First-principles data

compound; space group; theory; result
OSb; P-3m1, #164; HSE06+D3(BJ); "volume of the conventional unit cell 207.4 Å³; number of formula units Z 6"
Pb5STe2Se2; Imm2; r²SCAN; "volume of the conventional unit cell 622.7 Å³; number of formula units Z 2"
Au2BaSi2; Fmmm, #69; HSEsol; volume of the conventional unit cell (20 atoms) 411.4 Å³
Ge3S2Se2Sn2Te; Cm, #8; GGA-PBEsol; "volume of the conventional unit cell 476.8 Å³; number of formula units Z 2"
Mo2S3Se; R3m; PBE+D3(BJ); "volume of the conventional unit cell (hexagonal axes) 319.3 Å³; number of atoms in the cell 18; volume per atom 17.74 Å³"
Al3Cr; Pm-3m, #221; GGA-PBEsol; volume of the conventional unit cell (Z = 1) 57.81 Å³
BaO6PbTi2; P4/mmm, #123; GGA-PBE; volume of the conventional unit cell (10 atoms) 128.1 Å³
CGe2Si5; P3m1, #156; GFN1-xTB (tight binding); volume of the conventional unit cell (8 atoms) 161.7 Å³
AlGeO3; P-31m, #162; r²SCAN+D3(BJ)-ATM; "volume of the conventional unit cell 115.7 Å³; number of atoms in the cell 10"
Ba3Ag2Au3; P-62m; r²SCAN+rVV10; volume of the conventional unit cell (Z = 1) 244.3 Å³
CNNb4; P-3m1, #164; BEEF-vdW; "volume of the conventional unit cell 83.90 Å³; number of formula units Z 1"
MnP-type IrSi; Pnma, #62; GGA-PBEsol; "volume of the conventional unit cell 111.8 Å³; number of atoms in the cell 8; volume per atom 13.97 Å³"
C2Ge2Pb5Sn; R3m, #160; GGA-PBEsol; "volume of the conventional unit cell (hexagonal axes) 745.4 Å³; number of atoms in the cell 30; volume per atom 24.85 Å³"
Br3RbSn; Pm-3m, #221; GGA-PBEsol; "volume of the conventional unit cell 190.3 Å³; number of formula units Z 1"
rock-salt ScN; Fm-3m; r²SCAN; "volume of the conventional unit cell 91.72 Å³; number of atoms in the cell 8"
CrO6RaSbSr; F-43m, #216; r²SCAN; volume of the conventional unit cell (Z = 4) 520.0 Å³